DFT results

Calculations on NbMo3ReSn in Cmcm with r2SCAN meta-GGA yield a unit-cell volume (Z = 4) of 419.8 Å³.
Calculations on Y2O2(O2) in #12 with r2SCAN+rVV10 yield a unit-cell volume (Z = 18) of 1410 Å³.
Calculations on IrPtGe in #189 with r2SCAN+SOC yield a unit-cell volume (9 atoms) of 136.2 Å³ and a volume per atom of 15.13 Å³.
Calculations on HfTaSnO6 in #44 with r2SCAN meta-GGA yield a unit-cell volume (Z = 2) of 193.5 Å³.
Calculations on WFe3Si2 in #123 with r2SCAN meta-GGA yield a unit-cell volume (Z = 1) of 67.26 Å³.
Calculations on GaBrI2 in #2 with HSE06+D3 yield a unit-cell volume of 341.6 Å³ and a number of atoms in the cell of 8.
Calculations on ordered BeZn1.5Cd0.5SeSTe in #1 with DFT (PBEsol) yield a unit-cell volume of 261.6 Å³ and a number of atoms in the cell of 12.
With rVV10, we obtain for C52H46O4 in #2 (remark: doubtful: the cell isn't fully relaxed) a unit-cell volume of 927.9 Å³ and a number of formula units Z of 1.
With PET-OMat-S (machine-learned potential), we obtain for La2PTe in #160 a unit-cell volume (hexagonal axes, Z = 3) of 370.1 Å³ and a volume per atom of 30.85 Å³.
Calculations on Cd4B6O13 in #217 with r2SCAN meta-GGA yield a unit-cell volume (Z = 2) of 475.6 Å³.
Calculations on Hg2PBrCl in #12 with r2SCAN+rVV10 yield a unit-cell volume (20 atoms) of 490.0 Å³ and a volume per atom of 24.50 Å³.
Calculations on Y3PdZn2 in P4/mmm with r2SCAN meta-GGA yield a unit-cell volume of 133.1 Å³ and a number of atoms in the cell of 6.
Calculations on ordered Sn0.5Ge0.5C7 in #38 with GFN1-xTB (tight binding) yield a unit-cell volume (32 atoms) of 229.4 Å³ and a volume per atom of 7.169 Å³.
With DFT (PBEsol), we obtain for YZrO2 in #123 a unit-cell volume (Z = 1) of 50.08 Å³.
Calculations on Y2RuSi2 in #12 with r2SCAN meta-GGA yield a unit-cell volume (Z = 4) of 395.4 Å³.
With r2SCAN meta-GGA, we obtain for PbNd3Sn3TaO14 in #152 a unit-cell volume (Z = 3) of 905.5 Å³ and a volume per atom of 13.72 Å³.